r2SCAN meta-GGA gives MnPd9V2 (#123) a d(log moment)/d(log volume) of 0.98 and a B of 174 GPa. r2SCAN meta-GGA gives IrMn2 (#63) a d(log moment)/d(log volume) of 0.81 and a B of 157 GPa. r2SCAN meta-GGA gives GaTiZnZr (#119) a d(log moment)/d(log volume) of 2.03 and a B of 113 GPa. r2SCAN meta-GGA predicts that Nb4Ru5Zn (#123) has a d(log moment)/d(log volume) of 7.73 and a B of 228 GPa. r2SCAN meta-GGA gives Ti6In2C (Fm-3m) a d(log moment)/d(log volume) of 4.07 and a B of 112 GPa. r2SCAN meta-GGA predicts that MgSr8 (#139) has a d(log moment)/d(log volume) of 0.09 and a B of 12.9 GPa. r2SCAN meta-GGA gives Mn2RuV3 (#123) a d(log moment)/d(log volume) of 2.31 and a B of 118 GPa. r2SCAN meta-GGA gives BaLaCu2O5 (P4/mmm) a d(log moment)/d(log volume) of 0.68 and a B of 134 GPa. r2SCAN meta-GGA predicts that Mn3Sc2W (#12) has a d(log moment)/d(log volume) of 1.74 and a B of 79.3 GPa. r²SCAN+U+rVV10 predicts that F5S2V (#1) has a d(log moment)/d(log volume) of 1.19. r²SCAN+rVV10 gives AgMnP2Se6 (#5) a d(log moment)/d(log volume) of 0.27 and a B of 25.6 GPa. r2SCAN meta-GGA gives Au6Ba12Sn (#204) a d(log moment)/d(log volume) of 2.28 and a B of 18.3 GPa. r2SCAN meta-GGA gives Co3Ni5 (#65) a d(log moment)/d(log volume) of 0.45 and a B of 219 GPa. r²SCAN+U predicts that Bi12MnO20 (#5) has a d(log moment)/d(log volume) of 0.13 and a B of 55.0 GPa. r2SCAN meta-GGA gives AgFe2Ti3 (#123) a d(log moment)/d(log volume) of 2.87 and a B of 121 GPa. r2SCAN meta-GGA predicts that MnRhPdSn (I-4m2) has a d(log moment)/d(log volume) of 0.33 and a B of 161 GPa.